DFT results

Within RPA+ on HSE06's orbitals, interstitial Zn diffusion in SiC (4H, q = +2) (remark: this method missed its lab check) is found to have a migration barrier in the (0 0 1) plane of 1.48 eV.
Within r2SCAN, Mn migration by the interstitial mechanism in C (diamond-cubic, charge +1) is found to have an energy barrier for migration in three dimensions of 2.13 eV.